tetragonal Si39C41 (P-4) / hybrid DFT (HSE06) / net magnetic moment 0.00 μB/atom
NiAl2Si (Pnma) / DFT (r2SCAN) / interband ε2 (0.5 eV) 80 / interband ε2 (0.75 eV) 47 / interband ε2 (1 eV) 39 / interband ε2 (1.25 eV) 33 / interband ε2 (1.5 eV) 28 / interband ε2 (2 eV) 29
rhombohedral Cs2FBr (R-3m) / DFT (PBEsol) / lowest optical phonon at the zone centre (negative if imaginary) 46.37 cm⁻¹
monoclinic TaTe2 (C2/m) / r2SCAN+rVV10 / states at the Fermi level per eV per atom of its element (Ta 5d) 0.035 / states at the Fermi level per eV per atom of its element (Te 5s) 0.00 / states at the Fermi level per eV per atom of its element (Te 5p) 0.009
orthorhombic BiMnO3 (100) surface (Pnma), 11.2 Å thick film / hybrid DFT (HSE06) / net magnetic moment 0.80 μB/atom
orthorhombic Rh3Pd3Zn3InGa2 (Cmm2), at a pressure of 4 GPa / DFT (PBEsol) / volume 13.8 Å³/atom
Zr7Co2Au2 (Imm2) / DFT (r2SCAN) / field gradient Vzz (Co) 6.05 ×10²¹ V/m² / field gradient's asymmetry (Co) 0.21 / quadrupole coupling size (Co) 61.5 MHz / highest NQR line (Co) 13.1 MHz
orthorhombic BaCoOS (Cmcm), O 1s level / hybrid DFT (HSE06) / binding energy from the valence band top 527.26 eV